Computed values

InRhSn [No. 46] by r²SCAN (remark: doubtful) => E_mix (ref. RhSn2 and RhIn2, both I4/mcm) 4.853 meV atom⁻¹